Calculated properties

crystal; symmetry; theory; result
zirconium tritelluride (ZrTe₃); P2₁/m; r2SCAN+D4; "sliding barrier ΔE_slide 1.80 meV/Å^2; energy barrier for interlayer sliding at the more resistant gap if two exist 1.80 meV/Å^2"
CuCrAs₂Se₆; C2; r2SCAN+rVV10; "sliding barrier ΔE_slide 1.65 meV/Å^2; energy barrier for interlayer sliding at the more resistant gap if two exist 1.65 meV/Å^2"
Er3O3SeCl; R-3m; vdW-DF-cx; "sliding barrier ΔE_slide 0.70 meV/Å^2; energy barrier for interlayer sliding at the more resistant gap if two exist 0.70 meV/Å^2"
ZnSbBr; Cmcm; rev-vdW-DF2; "sliding barrier ΔE_slide 5.60 meV/Å^2; energy barrier for interlayer sliding at the more resistant gap if two exist 5.60 meV/Å^2"
Ba₆Zn₂Ga; Fmmm; r2SCAN+rVV10; "sliding barrier ΔE_slide 6.14 meV/Å^2; energy barrier for interlayer sliding at the more resistant gap if two exist 6.14 meV/Å^2"
VS2; P-62c; r2SCAN+rVV10; "sliding barrier ΔE_slide 0.13 meV/Å^2; energy barrier for interlayer sliding at the more resistant gap if two exist 0.13 meV/Å^2"
ZrS₅; Cmcm; rev-vdW-DF2; "sliding barrier ΔE_slide 3.50 meV/Å^2; energy barrier for interlayer sliding at the more resistant gap if two exist 3.50 meV/Å^2"
GaGe₂Si₁₅Te₂; Cmc2₁; r2SCAN+D4; sliding barrier ΔE_slide 1.02 meV/Å^2